r2SCAN+rVV10 gives Rb3InP2 (P-1, triclinic) an occupied P 3p band center relative to the valence band maximum of -1.31 eV. PET-OMAD-S (machine-learned potential) gives LiVOsSn (F-43m, cubic) a B_0 of 166 GPa. r2SCAN+rVV10 gives C14H30N4O10 (P-1) a G-modulus of 7.4 GPa, a modulus of elasticity of 19.7 GPa, a Poisson ratio of 0.33, a volumetric mass density of 1.39 g/cm^3, a bulk modulus of 17.5 GPa and a universal anisotropic index of 2.5. DFT (PBEsol) gives titanium aluminum carbide 312 (P63/mmc, hexagonal) a DOS near E_F (about ±0.4 eV) of 0.323 states/eV per atom. r2SCAN+rVV10 predicts that TbOI (P4/nmm, tetragonal) has a mean atomic volume of 23.6 A^3/atom. DFT (r2SCAN) gives BaAu4Al8Ge (P4mm, tetragonal) a shortest Au–Al bond length of 2.58 angstrom, a shortest Al–Ge bond length of 2.67 angstrom and a shortest Ba–Ge bond length of 3.32 angstrom. DFT (r2SCAN) predicts that LiMgPdF6 (P42nm, tetragonal) has a formation energy from the elements of -2.63 eV atom⁻¹. r2SCAN+rVV10 with HSE06 band edges gives the rhombohedral MgCN2(01-12)/trigonal SnS2(0001) interface an E_v(MgCN2) - E_v(SnS2) of 1.12 eV and an E_c(MgCN2) - E_c(SnS2) of 3.86 eV. hybrid DFT (HSE06) predicts that the Ti3MoGa2 (110) surface (P4/mmm, tetragonal) (film thickness 9.0 Å) (remark: doubtful: it includes the strain energy of another functional's geometry) has a surface energy of 2.05 J/m². hybrid DFT (HSE06) gives scheelite-type LuVO4 (I41/a) a high-frequency dielectric constant of 4.48, a refractive index n of 2.12, a birefringence of 0.098, a below-gap reflectance of 0.128 and an α_e of 8.70 Å³ per formula unit. DFT (r2SCAN) gives Ba2TiTaO6 (Fm-3m, cubic) a B_0 of 179 GPa. DFT (r2SCAN) predicts that Cu13MoSi3S16 (P-43n, cubic) has a Fermi-level density of states of 0.37 per eV per atom. r2SCANh predicts that CsAuSe (Cmcm, orthorhombic) has a calculated bandgap energy of 2.61 eV. DFT (r2SCAN) predicts that Sc3Ni2RhSn3 (P-62m, hexagonal) has a per-atom electron population of the occupied Sn(5s) states of 1.4, an E_F-referenced center of mass of the occupied Sn 5s partial DOS of -8.13 eV, a per-atom electron population of the occupied Sn(5p) states of 3.1 and an E_F-referenced center of mass of the occupied Sn 5p partial DOS of -3.16 eV. hybrid DFT (HSE06) gives Cs3Hg2F7 (I4/mmm, tetragonal) a calculated lowest direct bandgap of 4.74 eV, a calculated band gap including spin-orbit coupling of 2.98 eV and a calculated smallest direct gap including spin–orbit coupling (SOC) of 4.62 eV. DFT (r2SCAN) gives Hf2RhCu (P4/mmm, tetragonal) an abs. cross section per particle volume (small sphere in water, 400–700 nm) of 22 μm²/μm³ and an abs. cross section per particle volume (small sphere in water, 700–1350 nm) of 5.6 μm²/μm³. RS-DDH+SOC predicts that the neutral point defect V_Se (6-fold site) in Ge7SSe2Te4 (Cm, monoclinic) (supercell of 42 atoms) has a calculated HOMO-LUMO energy gap ΔE_HL of 0.134 eV. DFT (r2SCAN) gives MgIn2TiO6 (R3, rhombohedral) a second-order elastic constant C11 of 305 GPa, a second-order elastic constant C12 of 143 GPa, a second-order elastic constant C13 of 95.3 GPa, a second-order elastic constant C33 of 230 GPa, a second-order elastic constant C44 of 70.6 GPa and a second-order elastic constant C14 of 14.5 GPa. r2SCAN + SOC gives Cd3AsI2Cl (Pm, monoclinic) a spin-orbit-induced spin splitting in the valence band of 0.00 meV, a valence-band spin-splitting constant of 0.31 eV Å, a magnitude of the conduction-band spin splitting of 0.00 meV and a spin-splitting strength α in the conduction band of 0.14 eV Å. MVS gives beryllium telluride (P42/mnm, tetragonal) a calculated E_g^dir of 3.013 eV. When BeTe (F-43m) is measured, the smallest direct gap is 4.2 eV. r2SCAN with HSE06 band edges gives the point defect Ti_Ta in ordered LiTa0.125Nb0.875O3 (R3, rhombohedral) (remark: further charges may be stable) a 0–0 transition energy for electron capture starting from charge state 0 of 3.97 eV, a reorganization energy for electron capture by the q = 0 defect of 1.27 eV, a mean phonon energy E_ph for capture of an electron by the 0 charge state of 57 meV, a lower-bound estimate of the Huang–Rhys parameter S for electron trapping in charge state 0 of 22.3, a classical barrier for nonradiative electron capture in the 0 charge state of 1.42 eV and a peak emission energy E_em for electron capture at charge 0 (if radiative) of 2.69 eV. r2SCAN+U shifted to the HSE06 gap gives BaFeSi4O10 (P21212, orthorhombic) a n (E ∥ a, λ = 589 nm) of 1.64, a RI at 589 nm (along b) of 1.63 and a refractive index for 589 nm light polarised parallel to the c-axis of 1.65. When BaFeSi4O10 (gillespite, P4/ncc) is measured, the refractive index is 1.621 (at 589 nm, in the basal plane) and the refractive index is 1.619 (at 589 nm, along c). HSE03 gives the (110) surface of PdNi2Al3 (P4/mmm) (4.1 Å film) a calculated bandgap energy of 0.00 eV. r2SCAN+U gives MgGaVO4 (P4122) (at 600 K) a lattice contribution to the thermal conductivity parallel to a of 14 W m-1 K-1, a κ_L,b of 14 W m-1 K-1 and a κ_L,c of 13 W m-1 K-1.